[optB86b-vdW] Ir1 Sr3 (Pnma, #62): cell volume V = 544.8 Å³, number of atoms in the cell = 16
[r2SCAN+rVV10] Ca2SbSI5 (C2/m): conventional cell volume = 1366 Å³, number of atoms in the cell = 36
[AM05] Ag3 Ga2 (P-3m1, #164): cell volume V (Z = 1) = 88.21 Å³
[HSE06] As1 Ga3 In1 N3 (P3m1, #156): conventional cell volume (Z = 1) = 120.9 Å³
[r²SCAN] Y166 (P6/mmm, #191): unit cell volume = 255.6 Å³, number of formula units Z = 1
[HISS] Hf1 O1 S1 Ti1 (R3m, #160): unit cell volume (hexagonal axes, Z = 3) = 156.5 Å³
[rMS-RPBEl] TaRu5 (P4/mmm): cell volume (Z = 1) = 85.52 Å³, volume per atom = 14.25 Å³
[PBEsol] Al1 Ir1 O4 (I4_1md, #109): volume of the unit cell (Z = 4) = 234.0 Å³